First-principles data

PBEsol, with HSE06's band energies predicts that orthorhombic ZnBe₃Se₄ (Pmn2₁, orthorhombic) (carriers: holes) has a hole mobility μ_h along the most favorable axis, calculated with full matrix elements of 240 cm²/Vs, a weighted hole mobility μ(m*_DOS/m_e)^(3/2) of 70 cm²/Vs, a momentum relaxation time τ_m for holes of 57 fs, a magnitude of the thermoelectric power α for hole doping of 10¹⁸ cm⁻³ within that model of 380 uV/K, a relative contribution of acoustic modes to the resistivity of holes, to the nearest 5% of 5 % and a HSE06 valence-band density-of-states mass of 0.57 m₀.
PBEsol, with HSE06's band energies gives tetragonal BaSrAuSb (P4/nmm, tetragonal) (carriers: holes) a hole mobility μ_h along the most favorable axis, calculated with full matrix elements of 100 cm²/Vs, a hole mobility perpendicular to the c axis in a tetragonal, trigonal or hexagonal crystal of 100 cm²/Vs, a weighted hole mobility μ(m*_DOS/m_e)^(3/2) of 190 cm²/Vs, a momentum relaxation time τ_m for holes of 19 fs, a magnitude of the thermoelectric power α for hole doping of 10¹⁸ cm⁻³ within that model of 510 uV/K and a HSE06 valence-band density-of-states mass of 1.60 m₀.
PBEsol, with HSE06's band energies predicts that chalcopyrite BeCN₂ (I4̄2d, tetragonal) (carriers: holes) has a hole mobility μ_h along the most favorable axis, calculated with full matrix elements of 1000 cm²/Vs, a hole mobility perpendicular to the c axis in a tetragonal, trigonal or hexagonal crystal of 960 cm²/Vs, a μ_p ∥ c (uniaxial crystal) of 1000 cm²/Vs, a weighted hole mobility μ(m*_DOS/m_e)^(3/2) of 490 cm²/Vs, a momentum relaxation time τ_m for holes of 380 fs and a magnitude of the thermoelectric power α for hole doping of 10¹⁸ cm⁻³ within that model of 400 uV/K.